Simulation summary

r2SCAN meta-GGA gives orthorhombic FeCr2C (space group Pnma, No. 62) a V_zz(Cr) of 2.34 ×10²¹ V/m², an EFG asymmetry parameter η at the Cr site of 0.78, a magnitude of the Cr quadrupole coupling constant of 8.49 MHz, a highest pure quadrupole resonance frequency of chromium of 4.66 MHz, a V_zz(Fe) of -4.50 ×10²¹ V/m² and an EFG asymmetry parameter η at the Fe site of 0.35. r2SCAN meta-GGA gives BiMn3O8 (space group P4332) a T_Curie of 412 K, a mean-field transition temperature T_MF of 548 K, a paramagnetic Curie–Weiss temperature of 548 K, a spin-wave stiffness of 284 meV Å² and an exchange stiffness of 6.0 pJ/m. r2SCAN meta-GGA predicts that FrPtF6 (space group R-3m) (+1% biaxial strain in the (0001) plane) has a density of electronic states g(E) within roughly 0.2 eV on either side of the Fermi level of 1.688 states/eV per atom, a strain energy of 0.333 meV per atom and an average in-plane stress (tensile positive) of 0.164 GPa. r2SCAN meta-GGA gives trigonal Co6H (space group P-31m, No. 162) a D_calc of 8.94 g/cm³, an E_coh of 4.34 eV atom⁻¹ and a total density of states (TDOS) at E_F of 0.64 per eV per atom.